- Be₂In₂Al₂SeS₇ (space group P1, #1): r2SCAN+rVV10 net magnetic moment 0.00 μB per formula unit
- Fe₂Ge₃ (space group P4̄c2, #116): MS2 net magnetic moment 0.00 μB per formula unit
- CaMg₂Ag (space group Cmcm, #63): DFT-PBEsol net magnetic moment 0.00 μB per formula unit
- Cu₇MnCr₈O₃₂ (space group P1̄, #2): r2SCAN+U (remark: the magnetic order is undecided) net magnetic moment 0.00 μB per formula unit
- YZr3B8 (space group P6/mmm): DFT-r2SCAN net magnetic moment 0.00 μB per formula unit
- calcite-type iron(III) borate: DFT (LDA) (remark: not the ground state) net magnetic moment 3.81 μB per formula unit
- Y₄Al₃ (space group P6/mmm, #191): DFT-r2SCAN net magnetic moment 0.00 μB per formula unit
- Mn₃Co₄Si (space group R3̄m, #166): DFT-r2SCAN net magnetic moment 13.00 μB per formula unit
- LuTaFe4 (space group F-43m): DFT-r2SCAN net magnetic moment 7.4 μB per formula unit
- V₂W₂O₁₁ (space group C2/m, #12): r2SCAN+U net magnetic moment 0.00 μB per formula unit
- AgCo₂Te₄ (space group Fd3̄m, #227): DFT-r2SCAN net magnetic moment 0.00 μB per formula unit
- KLiPO₃F (space group P6₃, #173): DFT-HSE06 net magnetic moment 0.00 μB per formula unit
- Co₂V₃W(PO₄)₆ (space group P1, #1): r2SCAN+U net magnetic moment 1.00 μB per formula unit
- TiNbO4 (space group I-4m2): rSCAN net magnetic moment 0.65 μB per formula unit
- MgFeO₄ (space group Pnc2, #30): DFT-r2SCAN (remark: another spin order may be lower) net magnetic moment 2.00 μB per formula unit